Calculated properties

crystal, space group, method, remark, result
Cd2Zn3SSe4, #160, r2SCAN, -, unit-cell volume (hexagonal axes) 732.2 Å³; number of atoms in the cell 30
Au2HgSiS3Se, Cm, SevenNet-0 (machine-learned potential), doubtful: it relaxed to a cell whose proportions differ from the given one's by over 8%, unit-cell volume 395.4 Å³; number of atoms in the cell 16